crystal  space group  method  result
Pb3Bi(PO4)3  Cc, No. 9  LAK  unit cell volume (Z = 4) 1162 Å³; volume per atom 15.29 Å³
NaSbTe2  R-3m, No. 166  r2SCAN+rVV10  volume of the unit cell (hexagonal axes) 372.0 Å³; number of atoms in the cell 12
1T-NbTe2  P-3m1  r2SCAN+rVV10  unit cell volume (3 atoms) 81.57 Å³; volume per atom 27.19 Å³
K2Mn3Po4  Ibam, No. 72  r2SCAN+rVV10  unit cell volume 1211 Å³; number of atoms in the cell 36
BiSbTe5  Cm, No. 8  vdW-DF3-opt1  volume of the unit cell 489.2 Å³; number of formula units Z 2
YbCuGa3  C2/m, No. 12  r2SCAN meta-GGA  cell volume V 355.4 Å³; number of atoms in the cell 20; volume per atom 17.77 Å³
HfTi2In  P4/mmm  r2SCAN meta-GGA  volume of the unit cell 76.55 Å³; number of formula units Z 1
TaCoGe  P6_3mc, No. 186  SevenNet-l3i5 (machine-learned potential)  unit cell volume (6 atoms) 87.47 Å³
Ir5Au  P4/mmm, No. 123  LAK  unit cell volume 92.04 Å³; number of formula units Z 1; volume per atom 15.34 Å³
AgCuNiAl  F-43m  r2SCAN meta-GGA  volume of the unit cell 210.6 Å³; number of atoms in the cell 16; volume per atom 13.16 Å³
wurtzite SiC  -  GGA-PBEsol  cell volume V (Z = 2) 41.43 Å³; volume per atom 10.36 Å³
Dy8MnAl3  P6_3mc, No. 186  GGA-PBE  unit cell volume (24 atoms) 619.9 Å³
Al2GaPAs2  Imm2, No. 44  MACE-MPA-0 (machine-learned potential)  unit cell volume 270.4 Å³; number of formula units Z 2
Li4Zr3S8  R-3m, No. 166  r2SCAN meta-GGA  unit cell volume (hexagonal axes) 920.2 Å³; number of formula units Z 3
NbHfAl  Imma, No. 74  HSE06 hybrid DFT  unit cell volume (12 atoms) 227.4 Å³
YSc4N5  R-3m, No. 166  r2SCAN meta-GGA  volume of the unit cell (hexagonal axes, 30 atoms) 362.7 Å³; volume per atom 12.09 Å³